{"formula": "Pd₂Mn", "sg": "Pnma", "xc": "r2SCAN", "unit cell volume (Z = 4) [Å³]": 178.2, "volume per atom [Å³]": 14.85}
{"formula": "CoFe₂Mn₃", "sg": "Pm", "xc": "PBEsol", "unit cell volume (6 atoms) [Å³]": 63.91}
{"formula": "SnLi₄O₄", "sg": "Cmcm", "xc": "r2SCAN", "unit cell volume (Z = 4) [Å³]": 375.5, "volume per atom [Å³]": 10.43}
{"formula": "LiMgSrSi₂", "sg": "P4₂/mmc", "xc": "PET-OMat-S (machine-learned potential)", "unit cell volume (Z = 2) [Å³]": 217.1}
{"formula": "Al2Bi2Se5", "sg": "P-3m1", "xc": "rev-vdW-DF2", "unit cell volume (Z = 1) [Å³]": 220.5, "volume per atom [Å³]": 24.50}
{"formula": "Cs3Tl2GaO6", "sg": "C2/m", "xc": "r2SCAN", "unit cell volume [Å³]": 410.5, "number of formula units Z": 2, "volume per atom [Å³]": 17.11}
{"formula": "IrSb3", "sg": "Im-3", "xc": "PBEsol", "unit cell volume [Å³]": 798.4, "number of atoms in the cell": 32, "volume per atom [Å³]": 24.95}
{"formula": "KCs₃S₂", "sg": "P4̄m2", "xc": "r2SCAN-L", "unit cell volume [Å³]": 252.7, "number of formula units Z": 1, "volume per atom [Å³]": 42.11}
{"formula": "Ta₂Sr₂O₇", "sg": "Cmcm", "xc": "HSE06", "unit cell volume (Z = 4) [Å³]": 616.4, "volume per atom [Å³]": 14.01}
{"formula": "Ni₈RhFe₃", "sg": "C2/m", "xc": "MACE-MPA-0 (machine-learned potential)", "unit cell volume (24 atoms) [Å³]": 276.8, "volume per atom [Å³]": 11.53}
{"formula": "AlGaB₂Sb₄", "sg": "Amm2", "xc": "Hartree-Fock+SOC", "unit cell volume [Å³]": 386.7, "number of formula units Z": 2}
{"formula": "NiCuSn2", "sg": "Pnnm", "xc": "WC", "unit cell volume (8 atoms) [Å³]": 139.8, "volume per atom [Å³]": 17.47}
{"formula": "InLu₃C", "sg": "Pm3̄m", "xc": "r2SCAN", "unit cell volume (Z = 1) [Å³]": 107.5}
{"formula": "Cs3Au3Sb2", "sg": "R-3m", "xc": "r2SCAN", "unit cell volume (hexagonal axes, Z = 3) [Å³]": 903.8}
{"formula": "VLi₂Se₂", "sg": "Fmm2", "xc": "PET-OMat-S (machine-learned potential)", "unit cell volume [Å³]": 825.9, "number of formula units Z": 8}
{"formula": "GaIn₄P₅", "sg": "R3m", "xc": "PBE", "unit cell volume (hexagonal axes) [Å³]": 760.3, "number of atoms in the cell": 30}
{"formula": "NbS₃-HP", "xc": "rev-vdW-DF2", "unit cell volume (24 atoms) [Å³]": 447.4, "volume per atom [Å³]": 18.64}
{"formula": "SrAl2Te4", "sg": "P4/nbm", "xc": "PBEsol", "unit cell volume [Å³]": 446.5, "number of formula units Z": 2}
{"formula": "rock-salt LiBr", "xc": "PBEsol", "unit cell volume [Å³]": 158.3, "number of formula units Z": 4, "volume per atom [Å³]": 19.79}
{"formula": "AlGa₄AsPSb₃", "sg": "P1", "xc": "r2SCAN", "unit cell volume [Å³]": 514.7, "number of atoms in the cell": 20, "volume per atom [Å³]": 25.74}
{"formula": "W₅Ta₂Ti", "sg": "Pm", "xc": "PBEsol", "unit cell volume (8 atoms) [Å³]": 128.3}
{"formula": "MoTa₂Ti", "sg": "F4̄3m", "xc": "HSE06", "unit cell volume (16 atoms) [Å³]": 270.2}
{"formula": "Mg2Zn3Te5", "sg": "I-4m2", "xc": "r2SCAN", "unit cell volume [Å³]": 612.2, "number of atoms in the cell": 20}
{"formula": "NiMnF₆", "sg": "R3̄", "xc": "PET-OMat-S (machine-learned potential)", "unit cell volume (hexagonal axes) [Å³]": 296.0, "number of atoms in the cell": 24}
{"formula": "Cs₂TeCl₄I₂", "sg": "I4/mmm", "xc": "LDA", "unit cell volume (Z = 2) [Å³]": 597.5}
{"formula": "CdHgZn3Te5", "sg": "Cm", "xc": "PBEsol", "unit cell volume [Å³]": 605.8, "number of formula units Z": 2}
{"formula": "BiInIr", "sg": "F4̄3m", "xc": "r2SCAN", "unit cell volume [Å³]": 277.8, "number of atoms in the cell": 12, "volume per atom [Å³]": 23.15}
{"formula": "CdHgMg₂S₄", "sg": "I4̄2m", "xc": "r2SCAN", "unit cell volume [Å³]": 384.6, "number of formula units Z": 2, "volume per atom [Å³]": 24.04}
{"formula": "SnZrHf₂Se₈", "sg": "P2/m", "xc": "PBE+D3(BJ)", "unit cell volume (12 atoms) [Å³]": 296.7, "volume per atom [Å³]": 24.73}
{"formula": "BiCaNa", "sg": "F4̄3m", "xc": "MS0", "unit cell volume (12 atoms) [Å³]": 424.7, "volume per atom [Å³]": 35.39}
{"formula": "CrTl₂I₆O₁₈", "sg": "R3̄", "xc": "PBE+U", "unit cell volume (hexagonal axes) [Å³]": 1357, "number of atoms in the cell": 81, "volume per atom [Å³]": 16.75}
{"formula": "cubic Al₃Pu", "xc": "r2SCAN", "unit cell volume (Z = 1) [Å³]": 77.16}